Computed values

When Ti3NiN (Cmcm) is calculated with PET-OMat-S (machine-learned potential), the bulk modulus is 168 GPa.
When 3R-tungsten disulphide (at 2 GPa) is calculated with r²SCAN+D3(BJ), the lattice constant a is 3.157 Å, the lattice constant c is 18.04 Å, the density is 7.935 g/cm³, the mean distance to the nearest neighbour is 2.399 Å, the shortest distance from S to its first shell of neighbours is 2.399 Å and the longest distance from S to its first shell of neighbours is 2.400 Å. In experiments on WS2 (3R, R3m) at ambient pressure, a = 3.16, c = 18.45 Å and the density is 7.73 g/cm³.
We ran HSE06+D3 on GaSeI (C2/m) and found that its lowest optical phonon at the zone centre (negative if imaginary) is 26.68 cm⁻¹.
When La3O3Se (R-3) is calculated with r²SCAN, the elastic constant (C11) is 143 GPa, the elastic constant (C12) is 65.8 GPa, the elastic constant (C13) is 52.8 GPa, the elastic constant (C33) is 130 GPa, the elastic constant (C44) is 48.9 GPa and the elastic constant (C14) is 0.1 GPa.